First-principles data

We ran r2SCAN on tetragonal mercury beryllium iodide (HgBe₄I₁₀) (I-4) and found that its magnetic moment is 0.00 μB/formula unit.